compound & space group & case & method & remark & result \\
\hline
LuScTi2O7 & C2 & - & HSE06+BSE & doubtful & binding energy of the lowest zero-momentum exciton 1.048 eV; first bright exciton energy E$_X$ 4.522 eV; refractive index n at 589 nm with electron-hole interaction 2.141 \\
BaSn$_2$F$_6$ & C2/c, no. 15 & - & r2SCAN & - & electron density-of-states effective mass 3.3 m0; N$_c$ at 300 K 1.5e+20 cm^-3; spacing of the two lowest CBs 0.06 eV; m$_h$* 3.4 m0; valence band DOS mass 5.5 m0; hole effective density of states (Nv) at 300 K 3.2e+20 cm^-3 \\
Rb$_3$NaS$_2$ & Ibam, no. 72 & - & r2SCAN + SOC & - & band gap E$_g$ including spin-orbit coupling (r2SCAN) 2.61 eV \\
Ti$_3$VNi$_2$ & Pmma, no. 51 & - & r2SCAN & - & max. atomic-sphere spin moment m$_s$ 1.52 μB \\
Fr$_3$IF$_2$ & Immm, no. 71 & - & r2SCAN+rVV10 & - & V/N 39 Å³/atom \\
Sr12Si3GeO4 & Pm & - & PBEsol & doubtful: the gap is so narrow that the bands may be inverted & harmonic average of the effective mass of holes over crystal directions 0.140 m0 \\
CsMnZrS3 & Cmcm & - & r2SCAN+rVV10 & - & average Bader volume per Cs atom 34.8 Å^3; average Bader volume per Mn atom 12.4 Å^3; average Bader volume per Zr atom 13.3 Å^3; average Bader volume per S atom 28.9 Å^3 \\
Ni2Ga2O5 & P2 & - & r2SCAN+U & - & D$_{calc}$ 6.27 g/cc; E$_{compound}$ − E$_{competing}$ phases 41 meV per atom \\
Li$_3$P$_7$ (trilithium heptaphosphide) & P2$_1$2$_1$2$_1$, no. 19 & Se incorporated on the P sublattice (Se$_{\mathrm{P}}$), site 4a at 0.03 0.93 0.23 & HSE06 & further charges may be stable & charge-state transition level (1+/1-) referenced to the VBM 1.48 eV; charge-state transition level (1+/1-) under the CBM 1.06 eV \\
YPtAl$_2$ & Cmcm, no. 63 & - & r2SCAN & - & real part of the dielectric constant at a wavelength of 633 nm -1.4; imaginary part of the dielectric function at 633 nm 25 \\
Ta4NbV3W4Mo4 & Amm2 & - & PBEsol & - & V/N 16 Å³/atom \\
TiGeSe3 & Pnma & - & r2SCAN+rVV10 & - & Ge NQCC (absolute value) 24.2 MHz; max. NQR freq. (Ge) 3.96 MHz \\
HfAuIn & F$\bar{4}$3m, no. 216 & - & HSE06 + SOC & - & thermopower of the undoped material at 300 K assuming DOS-proportional scattering -738 uV/K; thermopower of the undoped material at 600 K assuming DOS-proportional scattering -389 uV/K; thermopower of the undoped material at 900 K assuming DOS-proportional scattering -276 uV/K \\
Zr$_2$V$_3$Ru(0001) surface & P6$_3$/mmc, no. 194 & outermost layer Ru, subsurface Zr and, on the other side, outermost layer Zr, subsurface 3 V & r2SCAN & - & average surface formation energy 2.74 J/m^2; half the trace of the mean surface stress tensor (tensile positive) 3.0 N/m \\
ThCr2Si2-type SrCo$_2$Si$_2$ & I4/mmm, no. 139 & - & r2SCAN & - & Tc with μ* = 0.10 0.00 K; Tc with μ* = 0.16 0.00 K \\
layered perovskite Rb$_2$NiF$_4$ & - & - & r2SCAN+U & - & energy separation to the next valence band of the same spin 0.00 eV \\